According to r²SCAN, 1T-PtS<sub>2</sub> in P-3m1 has a unit cell volume (Z = 1) of 61.23 Å³.